formula	space group	case	method	result
SrAu9Sn2	R-3m	-	r²SCAN	average volume of strontium atoms by Bader partitioning 19.0 Å³; average volume of gold atoms by Bader partitioning 21.1 Å³; average volume of tin atoms by Bader partitioning 23.3 Å³
NaCl·H$_2$O	Pmma	-	r2SCAN+rVV10	V/N 13.7 Å³ per atom
La$_3$InO$_6$ (lanthanum indium oxide)	Cmc2$_1$	-	r²SCAN	V/N 16.5 Å³ per atom
L12 NbRu3	Pm-3m	-	HSE12	D(E) averaged from about 0.4 eV below to about 0.4 eV above E$_F$ 0.801 states/eV per atom
intermetallic LiPaPd$_6$	Fm$\bar{3}$m	-	r²SCAN	magnetization M 0.00 μ_B/atom
Ag$_3$VSe$_3$S	R3m	-	r2SCAN+rVV10	energy above the ground-state hull 92 meV atom⁻¹; E$_{coh}$ 3.56 eV atom⁻¹; ρ$_{calc}$ 4.86 g/cm3
intermetallic Zr$_8$W	I4/mmm	-	GGA-PBEsol	D(E) averaged from about 0.2 eV below to about 0.2 eV above E$_F$ 1.507 states/eV per atom
RhPt$_7$Bi$_2$Sb$_2$ (rhodium platinum bismuth antimonide)	I4/mmm	-	r²SCAN	unsigned on-site spin magnetic moment (Rh, w/ SOC) 1.03 μB
intermetallic Zr$_5$CdPb$_3$	P6$_3$/mcm	ε$_{biax}$ = +1% in the (0001) plane	GGA-PBEsol	V/N 22.3 Å³ per atom
Sc$_2$InN$_2$ (scandium indium nitride)	Pmmn	NM calculation	r²SCAN	ρ$_{calc}$ 5.34 g/cm3; E$_{coh}$ 5.72 eV atom⁻¹; density of states at the Fermi level 0.129 per eV per atom
Sr$_2$Y$_3$ScO$_8$ (strontium yttrium scandium oxide)	Pmn2$_1$	-	r2SCAN+D3(BJ)-ATM	CBM effective mass 0.82 m_e
ordered Cd$_{0.25}$Hg$_{0.75}$S	P$\bar{4}$3m	-	PET-OMat-S (machine-learned potential)	V/N 26.8 Å³ per atom
Sr10(PO4)6S	P-3	-	r²SCAN	shear modulus 41.1 GPa; modulus of elasticity in tension 105 GPa; Poisson's ratio (μ) 0.28; ρ$_{calc}$ 4.07 g/cm3; bulk modulus −V(∂P/∂V) 77.4 GPa; universal anisotropic index 0.03
RbP2IO8	C2/m	-	r²SCAN	electron effective mass along the b axis 0.39 m_e; electron m* at 9° relative to the a axis 20 m_e
Rb2Ba3US6	C2/m	-	HSE	calculated energy gap 2.82 eV
Y2WCrC3	Cm	-	r²SCAN	average volume of yttrium atoms by Bader partitioning 14.6 Å³; average volume of tungsten atoms by Bader partitioning 17.3 Å³; average volume of chromium atoms by Bader partitioning 10.9 Å³; average volume of carbon atoms by Bader partitioning 14.2 Å³